## Si(111) terminated with 2/3 F and 1/3 H
PBEsol results
grafting energy E_graft: -0.544 eV per site

## diamond (111) with mixed Cl/F/H termination (1/3 ML each)
PBEsol results
grafting energy E_graft: 0.861 eV per site

## Si(111) with mixed Br/Cl/NC termination (1/3 ML each) under +1% strain
PBEsol results
grafting energy E_graft: -0.544 eV per site